Computed values

Calculations on sillimanite (Al₂SiO₅) with MACE-MPA-0+D3(BJ) (machine-learned potential) yield a conventional cell volume of 337.1 Å³, a number of atoms in the cell of 32 and a volume per atom of 10.53 Å³. With DFT (PBE), we obtain for Cr₂NbO₆ (P312) a unit-cell volume (Z = 1) of 92.97 Å³. Calculations on MgHgSe₂ (I4̄2d) with r²SCAN+rVV10 yield a unit cell volume of 438.9 Å³, a number of atoms in the cell of 16 and a volume per atom of 27.43 Å³. Calculations on W₆PbGe₂P₃ (Cmm2) with HSE06 hybrid DFT yield a cell volume (Z = 2) of 373.1 Å³. Calculations on Pb2GeSn (P3m1) with r2SCAN meta-GGA yield a conventional cell volume of 140.6 Å³ and a number of formula units Z of 1. With DFT (PBEsol), we obtain for KNaCu₂Te₂ (P3̄m1) a volume of the conventional unit cell of 153.4 Å³ and a number of atoms in the cell of 6. With r2SCAN meta-GGA, we obtain for Ca5Al4Sn (P4/mmm) a unit-cell volume of 260.9 Å³, a number of formula units Z of 1 and a volume per atom of 26.09 Å³. With r2SCAN meta-GGA, we obtain for La₃Pd₄Ga₇ (C2/m) a volume of the unit cell (Z = 2) of 551.0 Å³. With DFT-LDA, we obtain for thortveitite-type cadmium pyroarsenate a unit-cell volume of 294.4 Å³ and a number of formula units Z of 2. With r2SCAN meta-GGA, we obtain for RbCd(CO3)F (P-6c2) a volume of the unit cell (Z = 2) of 213.9 Å³. With DFT-LDA, we obtain for AlMoCo₆ (P4/mmm) a conventional cell volume (8 atoms) of 84.70 Å³. Calculations on bismuth nickelate (Imma) with DFT (PBEsol) (remark: doubtful) yield a unit-cell volume (Z = 4) of 218.5 Å³.